Calculated properties

## monoclinic BaC$_{2}$N$_{2}$S$_{2}$ (space group No. 15)
a learned potential, harmonic, on a structure that the potential relaxed and DFT didn't results
minimum optical mode frequency at Γ from a machine-learning force field (MLFF, imaginary modes negative): 53 cm^-1
maximum phonon frequency at Γ from a machine-learned interatomic potential (no NAC): 2089 cm^-1
lowest cell-doubling zone-boundary phonon frequency (MLIP, imaginary modes shown as negative): 21 cm^-1
largest imaginary phonon frequency from a machine-learning potential (given as negative, 0 if none): 0 cm^-1
highest phonon wavenumber calculated with a machine-learning force field: 2147 cm^-1
first moment of the normalised phonon DOS from a machine-learned potential: 440 cm^-1

## wurtzite MgTe (space group P63mc)
r2SCAN+rVV10 results
magnetization M: 0.00 μ_B/atom